DFT results

r2SCAN+rVV10 predicts that Br6LaY (R3, rhombohedral) has a highest vibration at Γ, without the longitudinal shift of 201 cm⁻¹, a strongest Raman line between 120 and 400 cm⁻¹ of 151 cm⁻¹, a scattering efficiency of the strongest Raman line between 120 and 400 cm⁻¹ of 145.2 10⁻⁹ per cm and steradian, a scattering efficiency of all the Raman lines between 120 and 400 cm⁻¹, longitudinal ones aside of 247.8 10⁻⁹ per cm and steradian and a share of the strongest Raman line between 120 and 400 cm⁻¹ in the spectrum's area of 33 %.